Computed values

* tetragonal SrMnAsF (No. 129), at a temperature of 300 K: r2SCAN meta-GGA a-axis κph within one 100 nm crystallite 5.5 W/(m K), κL ∥ b (within one 100 nm grain) 5.5 W/(m K), c-axis lattice thermal conductivity of a single 100 nm grain 2.5 W/(m K)